Crystal  Space group  Theory  Remark  Magnetic moment [μB per formula unit]
L12 Ni3Pt  Pm-3m, No. 221  PBEsol+SOC  -  2.18
Pd3Cu  I4/mmm  r²SCAN  the magnetic order is undecided  0.54
monoclinic Nb36O96SnSr5  C2, No. 5  r²SCAN  -  0.00
tetragonal CuNpOP  P4/nmm, No. 129  r²SCAN  -  0.00
L10 NiPt  -  TPSS  -  1.04
trigonal Hf3N4Sc2  P-3m1, No. 164  PBEsol  -  0.00
CsCl-type HfPd  -  r²SCAN  -  0.00
Y2PaBH4  R3m  r²SCAN  -  0.00
tetragonal Ge2LiSc2  P4/mbm, No. 127  r²SCAN  -  0.00
rhombohedral Cl3Ni  R-3, No. 148  HSEsol  other calculations of this phase find no net moment  1.0
rhombohedral Ag12Al2Cd3Mg3  R32, No. 155  r²SCAN  -  0.00
rhombohedral CsS2Tb  R-3m, No. 166  PBEsol  other calculations of this phase find no net moment  6.0
orthorhombic CoRu11  Pmm2, No. 25  WC  another spin order may be lower  0.60
Ba2Hg6ZrTi7O24  R3  r2SCANh  -  0.00
orthorhombic Ca7O48Pt24Sn  Cmmm, No. 65  r²SCAN  -  0.00
tetragonal Au6VZn  P4/mmm, No. 123  WC  -  0.00
hexagonal Au3Mn  P63/mmc, No. 194  optPBE-vdW  not the ground state  4.29
LuZnCCl  P-3m1  r2SCAN+D4  -  0.00
PrZnSbO  P4/nmm  mTASK  other calculations of this phase find no net moment  2.03
orthorhombic MgO5V2  Cmcm, No. 63  HSE06  -  0.00
TiAu2  I4/mmm  vdW-DF-cx  -  0.32
trigonal S3Se3V2Zr  P3m1, No. 156  r²SCAN  another spin order may be lower  2.16
TaMo  P4/nmm  r²SCAN  -  0.00
cubic NNi2V3  P4132, No. 213  r²SCAN  the magnetic order is undecided  0.00